First-principles data

Crystal	Space group	Method	Result
PdCuNi2Co2	P3m1, No. 156	DFT (PBE)	volume of the unit cell (12 atoms) 143.6 Å³
Ga3AlN3Sb	Cm	BEEF-vdW	volume of the unit cell (16 atoms) 243.2 Å³; volume per atom 15.20 Å³